DFT results

* monoclinic Pt<sub>2</sub>Pd<sub>3</sub> [C2/m]: DFT (LDA) unit cell volume 143.5 Å³, number of atoms in the cell 10
* tetragonal HfCoAl<sub>5</sub> [P4/mmm]: DFT (r2SCAN) unit cell volume (Z = 1) 110.0 Å³
* orthorhombic ordered AgTe<sub>0.5</sub>S<sub>0.5</sub> [Cmc2<sub>1</sub>]: DFT (r2SCAN) unit cell volume 398.3 Å³, number of atoms in the cell 16
* trigonal Na<sub>3</sub>Li<sub>3</sub>Sb<sub>2</sub> [P3m1]: r²SCAN+rVV10 unit cell volume 192.4 Å³, number of formula units Z 1, volume per atom 24.05 Å³
* cubic MgTiPd<sub>2</sub> [Fm-3m]: DFT (r2SCAN) unit cell volume (Z = 4) 250.2 Å³
* monoclinic BaSr<sub>2</sub>Ca<sub>15</sub> [C2/m]: MACE-MPA-0 (machine-learned potential) unit cell volume 1613 Å³, number of atoms in the cell 36, volume per atom 44.79 Å³
* Ag6Si [R-3m]: DFT-PBEsol unit cell volume (hexagonal axes) 344.1 Å³, number of atoms in the cell 21, volume per atom 16.39 Å³
* CdI2-type magnesium iodide: vdW-DF2 unit cell volume 108.9 Å³, number of atoms in the cell 3
* PdPb4 [Ccce]: DFT-PBEsol unit cell volume 535.8 Å³, number of atoms in the cell 20
* anorthite (CaAl2Si2O8) [P-1]: r²SCAN+rVV10 unit cell volume (Z = 4) 660.4 Å³, volume per atom 12.70 Å³
* cubic CsLi<sub>2</sub>Sb [Fm-3m]: DFT-PBEsol unit cell volume 438.2 Å³, number of atoms in the cell 16
* tetragonal HfNbC<sub>2</sub> [P4/mmm]: DFT (r2SCAN) unit cell volume 47.39 Å³, number of atoms in the cell 4